With r2SCANh, we obtain for CuZn2GaTe4 in I-42m a cell volume (16 atoms) of 446.1 Å³.
Calculations on hcp Ti with GFN1-xTB (tight binding) yield a cell volume (2 atoms) of 36.52 Å³.
With DFT-r2SCAN, we obtain for ZnMgO₂ in P6̄m2 a cell volume of 44.64 Å³ and a number of formula units Z of 1.
Calculations on Ta₂Sc₃RbTe₂O₁₆ in P2/c with DFT-r2SCAN yield a cell volume (48 atoms) of 612.0 Å³.